Computed values

KCoMn2Br8 (P2/m) / r2SCAN+U+rVV10 / convex hull distance ΔE_hull 94 meV/atom / total density of states (TDOS) at EF 0.39 per eV per atom / unenhanced Sommerfeld coefficient γ 11.0 mJ/(mol K²) / density ρ 4.22 g/cm^3
WMo, (111) film, about 7 Å thick, with Ta for the outermost W / PBEsol+DMFT / Sommerfeld constant 4.120 mJ/(mol K²)